crystal  symmetry  case  functional  result  observed
ScPd₂Zn₃  P6/mmm, no. 191  Pt incorporated on the Pd sublattice, doped with 25% platinum  r²SCAN+SOC  mean density of states in a window of roughly ±0.4 eV centred on E_F 0.509 states/eV per atom  -
scheelite LuVO₄  -  (110) in-plane biaxial strain of +1%, no out-of-plane cell relaxation  HSE06  calculated E_g^dir 4.141 eV  unstrained LuVO4 (I41/amd): band gap 3.8 eV (single crystal)
RbCaVBr6  P312  -  r²SCAN+U+rVV10  effective DOS N_v (T = 300 K) 4.3e+20 per cm³; separation of the two highest valence bands in the VBM spin channel 0.11 eV; energy distance to the opposite-spin VBM 0.52 eV  -
Nb4Mo3Ir2  P-3m1  -  r²SCAN+rVV10  cell volume per atom 16 Å^3/atom  -